DFT results

Calculations on monoclinic Cs₂MgU₂Te₆ in C2/m with r2SCAN+rVV10 yield a net moment of 0.36 μB/atom.

Calculations on triclinic AlSi₃ in P-1 with r2SCAN yield a net moment of 0.00 μB/atom.

With r2SCAN, we obtain for orthorhombic CuFeCoSnGe in Pmma (spins up-up-down-down) a net moment of 0.00 μB/atom.

With r2SCAN, we obtain for orthorhombic Y₅Sc₅Sn₆ in Amm2 a net moment of 0.08 μB/atom.